Simulation summary

Calculations on Hf2Zr3Ge5 (space group Pnma) with r2SCAN yield a unit cell volume of 741.6 Å³ and a number of atoms in the cell of 40. Calculations on K3BrF6 (space group P21/c) with r2SCAN yield a unit cell volume (Z = 2) of 383.4 Å³ and a volume per atom of 19.17 Å³. Calculations on V2Pd3Au3 (space group Fmmm) with PBEsol yield a unit cell volume (32 atoms) of 488.5 Å³ and a volume per atom of 15.27 Å³. With r2SCAN, we obtain for Mg5Pd4Cu intermetallic (space group P4/mmm) a unit cell volume of 156.1 Å³ and a number of formula units Z of 1.